DFT results

In3CuCl4 (I-42m) / GGA-PBEsol / density: 3.363 g/cm³ / mean distance to the nearest neighbour: 2.560 Å / lattice constant a: 6.563 Å / lattice constant c: 12.61 Å / mean distance from the In site to its 4 nearest neighbours: 3.018 Å
Na3CaEu2BiSb2 (Amm2) / r²SCAN+rVV10 / hole mass (along a): 0.84 m_e / hole mass (along c): 6.3 m_e